Crystal & Space group & Functional & Intensity reflection coefficient at 450 nm [%] & Intensity reflection coefficient at 550 nm [%] & Intensity reflection coefficient at 633 nm [%] & Intensity reflection coefficient at 650 nm [%] \\
\hline
HfTi4Ru intermetallic & C2/m, monoclinic & DFT (r2SCAN) & 55 & 57 & 55 & 55 \\
Sr4ZnFe3O12 (strontium zinc iron oxide) & Im-3m, cubic & r2SCAN+U & 40 & 25 & 25 & 27 \\
Ag3Te2 & P4mm & r2SCAN+rVV10 & 35 & 28 & 20 & 17 \\
BaRuSb2 (barium ruthenium antimonide) & Cmcm, orthorhombic & r2SCAN+rVV10 & 40 & 42 & 41 & 42 \\
Ti2Co intermetallic & Cmcm, orthorhombic & DFT (r2SCAN) & 53 & 54 & 57 & 57 \\
YGeSb & Cmcm, orthorhombic & DFT (r2SCAN) & 50 & 49 & 52 & 53 \\
Sr2Rh2ZnGa & Ibam & DFT (r2SCAN) & 58 & 58 & 62 & 62 \\
YPdSn & P-62m & DFT (r2SCAN) & 45 & 47 & 53 & 55 \\
lutetium & P6_3/mmc, hexagonal & DFT (r2SCAN) & 54 & 51 & 48 & 48 \\
LaAuCd2 intermetallic & Cmcm, orthorhombic & DFT (r2SCAN) & 60 & 59 & 61 & 61 \\
Ca2PtGe & P21/m & DFT (r2SCAN) & 30 & 44 & 48 & 49 \\
LaMg6Ag2 intermetallic & P4/mmm, tetragonal & DFT (r2SCAN) & 80 & 76 & 73 & 74 \\
Y2ScTe3 (yttrium scandium telluride) & Immm, orthorhombic & r2SCAN+rVV10 & 17 & 15 & 45 & 49 \\
SnBiSb2 (tin bismuth antimonide) & P4/mmm, tetragonal & r2SCAN+rVV10 & 91 & 90 & 89 & 89 \\
Zr2Rh2Ge (zirconium rhodium germanide) & C2/c, monoclinic & DFT (r2SCAN) & 50 & 52 & 57 & 57 \\
NiCuSn2 intermetallic & Pmma, orthorhombic & DFT (r2SCAN) & 59 & 60 & 65 & 66 \\
ScZr6N8 (scandium zirconium nitride) & Fm-3m, cubic & DFT (r2SCAN) & 23 & 12 & 18 & 17 \\
IrPd3 intermetallic & I4/mmm, tetragonal & DFT (r2SCAN) & 74 & 77 & 78 & 78 \\
Sc4PdZn2In intermetallic & R-3m, rhombohedral & DFT (r2SCAN) & 43 & 45 & 48 & 47 \\
9R sodium & - & DFT (r2SCAN) & 94 & 95 & 96 & 96 \\
WRh6Sb (tungsten rhodium antimonide) & P4/mmm, tetragonal & DFT (r2SCAN) & 67 & 69 & 69 & 68 \\
Zr4PtAu intermetallic & P4/mcc, tetragonal & DFT (r2SCAN) & 53 & 59 & 61 & 62 \\
LaYAl2 intermetallic & Imm2, orthorhombic & DFT (r2SCAN) & 59 & 59 & 60 & 60 \\
Mg2IrB6 (magnesium iridium boride) & Pbam, orthorhombic & DFT (r2SCAN) & 39 & 43 & 40 & 40 \\
Mg2Ag5In2 & Amm2 & DFT (r2SCAN) & 75 & 70 & 72 & 72 \\
La3Pt2Al9 intermetallic & Immm, orthorhombic & DFT (r2SCAN) & 55 & 58 & 59 & 58 \\
cerium disilicide & I4_1/amd, tetragonal & DFT (r2SCAN) & 54 & 52 & 55 & 55 \\
Mg6AgZn intermetallic & I4/mmm, tetragonal & DFT (r2SCAN) & 89 & 88 & 86 & 86 \\
Hf3RhPd2Ga3 intermetallic & P-6, hexagonal & DFT (r2SCAN) & 53 & 53 & 54 & 54 \\
YRuSi2 (yttrium ruthenium silicide) & P2_1/m, monoclinic & DFT (r2SCAN) & 40 & 42 & 41 & 42 \\
La3YIn12 intermetallic & P4/mmm, tetragonal & DFT (r2SCAN) & 69 & 74 & 74 & 74 \\
La3Ir3Zn2 intermetallic & Cmcm, orthorhombic & DFT (r2SCAN) & 54 & 55 & 55 & 54 \\